Simulation summary

| formula | space group | method | result |
|---|---|---|---|
| Mn₃N | P6₃22, #182 | DFT (r2SCAN) | volume of the unit cell 94.48 Å³; number of formula units Z 2; volume per atom 11.81 Å³ |
| PbZnSSe | P3m1 | DFT (LDA) | cell volume 105.6 Å³; number of atoms in the cell 4 |
| 3R-calcium disilicide | - | SevenNet-0 (machine-learned potential) | volume of the unit cell (hexagonal axes, Z = 3) 203.5 Å³ |
| Sc₉In₃N₂ | P3̄m1, #164 | hybrid DFT (HSE06) | cell volume (14 atoms) 270.5 Å³ |
| Ti₄NiAg | P4/mmm, #123 | hybrid DFT (HSE06) | unit cell volume 94.62 Å³; number of formula units Z 1 |
| Ti₆WRu₅ | Immm, #71 | DFT (r2SCAN) | volume of the unit cell 350.9 Å³; number of formula units Z 2 |
| Sn₃Pb₃Si₂ | P3m1, #156 | DFT-PBE | volume of the unit cell 275.4 Å³; number of formula units Z 1 |
| Heusler LuPd₂In | - | DFT (LDA) | unit cell volume (Z = 4) 280.1 Å³ |
| LaPdCuLi | R3m, #160 | DFT (r2SCAN) | cell volume (hexagonal axes, Z = 3) 241.4 Å³ |
| Co₂RhSi | P4₂/mnm, #136 | DFT (r2SCAN) | unit cell volume (Z = 4) 195.7 Å³ |
| Mg₂ZnN₂ | P3̄m1, #164 | r²SCANh | conventional cell volume 55.75 Å³; number of formula units Z 1 |
| CuAgSn | R3̄m, #166 | HSE03 | unit cell volume (hexagonal axes, 18 atoms) 354.2 Å³ |
| InAl₂BP₄ | R3m, #160 | PET-MAD-S 1.6 (machine-learned potential) | volume of the conventional unit cell (hexagonal axes) 469.1 Å³; number of atoms in the cell 24 |
| sphalerite-type cadmium(II) telluride | - | DFT (LDA) | conventional cell volume (8 atoms) 268.4 Å³ |
| Ti2GaB | P63/mmc | DFT-PBE | unit cell volume (Z = 2) 119.3 Å³ |
| BaCl2·H2O | Pnma | DFT (r2SCAN) | volume of the unit cell 453.4 Å³; number of formula units Z 4 |